DFT results

Task: estimate the r2SCAN + SOC result for PbCdZnF6 [P-31c, No. 163].
Answer: SOC-corrected r2SCAN band gap 3.89 eV

Q: What does r2SCAN + SOC give for C7H5N5O3 [Pnma, No. 62]?
A: The SOC-corrected r2SCAN band gap is 1.80 eV.